Q: What does SevenNet-l3i5 (machine-learned potential) give for L12 FeNi3?
A: The unit cell volume (4 atoms) is 44.28 Å³.

Q: What does WC give for lithium tantalum oxide (LiTaO3) (space group Cmcm, no. 63)?
A: The unit cell volume (Z = 4) is 280.5 Å³.